First-principles data

Compound  Space group  System  Theory  Remark  Result
CuPd5Sc4  P4/mmm  -  r²SCAN  -  dNN(Pd–Cu) 2.70 Å; dNN(Sc–Pd) 2.75 Å
CoTa2  I4/mcm  -2% (110) biaxial strain  GGA-PBEsol  without LO-TO splitting  maximum zone-center phonon frequency (no LO-TO splitting) 355 1/cm
In2SiTe6  C2/c  -  HSE06 + SOC  -  Seebeck coefficient S (undoped, DOS scattering, 600 K) -843 uV/K; Seebeck coefficient S (undoped, DOS scattering, 900 K) -551 uV/K
RbZn3C4O12  R32  -  r²SCAN  -  magnetization 0.053 T; spin polarization at EF -99 %
SnZnNb4C2  P-6m2  -  r²SCAN  -  D(EF) with spin-orbit interaction 0.51 per eV per atom
Ni6Ge2As  P-62m  -  r²SCAN  -  K0 180 GPa
AlAu6Sr12  Im-3  -  r²SCAN  -  distance between nearest gold atoms 2.83 Å; dNN(Sr–Au) 3.09 Å; dNN(Sr–Al) 3.89 Å
PtCuO3  Cmmm  -  r²SCAN  -  net spin moment 0.00 Bohr magnetons per atom
Zr2MnTl2Se6  C2/m  -  r2SCAN+rVV10  -  Tl 6s orbital occupancy per atom 1.9; centroid of the occupied Tl 6s PDOS (E_VBM = 0) -4.86 eV; Tl 6p orbital occupancy per atom 0.9; Mn 3d orbital occupancy per atom 5.3; centroid of the occupied Mn 3d PDOS (E_VBM = 0) -2.98 eV; Zr 4d orbital occupancy per atom 2.6
LiBNH5  Pbca  -  r2SCAN+rVV10  -  G-modulus 11.4 GPa; Young's modulus (Y) 29.0 GPa; Poisson's ratio σ 0.27; mass per unit volume 1.05 g/cc; hydrostatic bulk modulus 20.7 GPa; elastic anisotropy index Aᵁ 1.2
Cd2CuTl3F9  C2/m  -  r²SCAN  -  ΔE_hull 11 meV per atom; atomization energy per atom 3.48 eV per atom; mass per unit volume 7.42 g/cc; ΔEf with SOC -2.092 eV per atom
stannite-type CdCu2SiTe4  -  -  HSE06 + SOC  -  a-axis electrical conductivity per relaxation time σ/τ of the undoped material at 600 K 0.00013 ×10¹⁸ per Ω m s; a-axis electrical conductivity per relaxation time σ/τ of the undoped material at 900 K 0.0082 ×10¹⁸ per Ω m s; c-axis electrical conductivity per relaxation time σ/τ of the undoped material at 600 K 0.00011 ×10¹⁸ per Ω m s; c-axis electrical conductivity per relaxation time σ/τ of the undoped material at 900 K 0.0070 ×10¹⁸ per Ω m s